crystal, space group, system, theory, remark, result
KSnS₂ (potassium tin sulfide), "P6₃/mmc, hexagonal", "wavelength: 633, thickness: 10", "r2SCAN, for the best-conducting or the mean polarisation", -, "lowest plasmon energy (best-conducting or mean polarization) 1.24 eV; interband onset energy (interband ε₂ = 1, best-conducting or average polarisation) 2.18 eV"
Pb₄Sn₃S₇ (lead tin sulfide), "Imm2, orthorhombic", "neutral antisite sulfur on the lead sublattice (SPb) (site 3 of 4), supercell size: 28 atoms", DFT-r2SCAN, -, calculated maximum gap around the Fermi energy 0.292 eV; calculated HOMO-LUMO energy gap ΔEHL 0.000 eV
Mn5O8, C2/m, at 600 K, r2SCAN+U, -, median heat-carrier MFP 21 nm; median group velocity vg of the heat carriers 4.1 km s⁻¹; median relaxation time of heat-carrying phonons 4.8 ps
C₁₅H₁₉NO₃, "P2₁, monoclinic", -, r2SCAN+rVV10, -, valence-band hole effective mass at an angle of 19° to the reciprocal axis a* 31 m0
LaNiRuSn₂ intermetallic, "I4̄m2, tetragonal", -, MACE-MPA-0 (machine-learned potential), -, min. optical phonon freq. at Γ (imag. as negative) 48.83 1/cm
Ga₄AsP₃, "P4̄3m, cubic", holes, HSE06 + spin-orbit coupling, -, thermoelectric power (TEP) at 300 K with doping of 1e+18 per cubic centimetre 471 μV/K; thermoelectric power (TEP) at 300 K with doping of 1e+19 per cubic centimetre 279 μV/K; thermoelectric power (TEP) at 300 K with doping of 1e+20 per cubic centimetre 125 μV/K; thermoelectric power (TEP) at 300 K with doping of 1e+21 per cubic centimetre 42 μV/K
CsCuPaSe₃ (cesium copper protactinium selenide), "Cmcm, orthorhombic", -, r2SCAN+rVV10, -, Vzz(Cs) 5.58 ×10²¹ V/m²; η of the EFG at Cs 0.80; Cs NQCC (absolute value) 0.463 MHz; Cs NQR frequency ν_NQR (highest line) 0.092 MHz; Vzz(Cu) 0.33 ×10²¹ V/m²; η of the EFG at Cu 0.57
AuCrS₄ (gold chromium sulfide), "P2/m, monoclinic", -, r2SCAN shifted to the HSE06 gap, -, static index of refraction (electronic only) 3.15; electronic dielectric constant 9.91; refractive index at a wavelength of 589 nm 3.86; optical anisotropy Δn in the long-wavelength limit 0.464; optical anisotropy Δn (589 nm) 0.858; direct optical absorption onset E_onset at 1 μm⁻¹ 1.82 eV
YMgSc₄Se₈ (yttrium magnesium scandium selenide), "R3m, rhombohedral", -, r2SCAN+rVV10, -, nearest-neighbour bond length d(Mg–Se) 2.55 Å; nearest-neighbour bond length d(Sc–Se) 2.56 Å; nearest-neighbour bond length d(Y–Se) 2.81 Å
EuSnSbO₆, "P312, trigonal", -, r2SCAN shifted to the HSE06 gap, -, direct optical absorption onset E_onset at 1 μm⁻¹ 3.37 eV; calculated offset of the absorption onset above the band gap 0.07 eV; direct optical absorption onset E_onset at 10 μm⁻¹ 3.42 eV; absorption coefficient at 589 nm from direct transitions 0.00 per μm; theoretical maximum power conversion efficiency of a 0.5 μm thick solar cell from direct absorption 1.9 %
WSSe on MoSSe, -, -, r2SCAN+rVV10 with HSE06 band edges, this method failed a lab check: barrier for holes, hole barrier from the bottom layer into the top layer -0.355 eV
AgZn₄In intermetallic, "F4̄3m, cubic", -, DFT-r2SCAN, -, ε2^inter(0.5 eV) 157; ε2^inter(0.75 eV) 145; ε2^inter(1 eV) 117; ε2^inter(1.25 eV) 54; ε2^inter(1.5 eV) 43; ε2^inter(2 eV) 23